Simulation summary

Task: estimate the r2SCAN result for the lanthanum palladium tin antimonide LaPd2SnSb (P4/nmm, No. 129).
Answer: unit cell volume 230.4 Å³ and number of atoms in the cell 10